Computed values

Compound, Space group, Theory, Remark, Result
Zr3Zn, Pm-3m, DFT (PBEsol), -, cell volume 78.84 Å³; number of atoms in the cell 4; volume per atom 19.71 Å³
Pd2AuSn, P4/mmm, MACE-MPA-0 (machine-learned potential), -, cell volume 140.5 Å³; number of formula units Z 2
Pb2ZrSnO6, R3, DFT-LDA, -, unit-cell volume (hexagonal axes) 401.8 Å³; number of atoms in the cell 30; volume per atom 13.39 Å³
Ta2CoIr3, R-3m, hybrid DFT (HSE06), "doubtful: the cells may be in different spin or electronic states, so their differences needn't come from the stated change", "unit cell volume (hexagonal axes, Z = 3) 267.0 Å³; volume per atom 14.84 Å³"
Ba2Mg(AsO4)2, P21/c, SCAN, -, unit cell volume (Z = 4) 816.4 Å³
TiTaO4, P-4m2, DFT (PBE), -, unit cell volume (Z = 1) 63.17 Å³
CsRu3O6, P21/m, r2SCAN+U, -, conventional cell volume (Z = 2) 346.2 Å³
Nb16ZrV, C2/m, DFT (PBEsol), -, unit cell volume (36 atoms) 627.7 Å³; volume per atom 17.44 Å³
Pd5PtAg2, Immm, r2SCAN+D3(BJ)-ATM, -, unit cell volume (16 atoms) 244.5 Å³
Ca2BiZnO5, Cmc21, DFT (r2SCAN), -, unit cell volume (36 atoms) 495.7 Å³; volume per atom 13.77 Å³
In2Ge2S3, I213, r2SCAN+rVV10, -, volume of the unit cell (28 atoms) 798.0 Å³; volume per atom 28.50 Å³
SnSiO4, C2, DFT (PBE), -, unit-cell volume 440.3 Å³; number of formula units Z 4
P2Te3, R-3m, r2SCAN+D4, -, unit-cell volume (hexagonal axes) 391.6 Å³; number of formula units Z 3
indium(III) selenide, Cc, r2SCANh, -, cell volume (20 atoms) 599.0 Å³; volume per atom 29.95 Å³
BaCa2Pb3S6, C2/m, PET-MAD-S 1.6+D3(BJ) (machine-learned potential), -, volume of the unit cell 630.6 Å³; number of atoms in the cell 24; volume per atom 26.27 Å³
K2InBiBr6, R3, DFT-LDA, -, "unit cell volume (hexagonal axes, Z = 3) 1068 Å³; volume per atom 35.60 Å³"